Simulation summary

## FrTlMnF5 in Pmmm
DFT-HSE06 results
volume of the unit cell: 173.6 Å³
number of formula units Z: 1

## Pt2HfS4 in C2/m, no. 12
r2SCAN+rVV10 results
volume of the unit cell (Z = 6): 911.0 Å³

## NdBi3O6 in R3
r2SCANh results
volume of the unit cell (hexagonal axes): 488.4 Å³
number of atoms in the cell: 30

## ErCuGe in P63mc, no. 186
DFT-PBE results
volume of the unit cell: 111.5 Å³
number of formula units Z: 2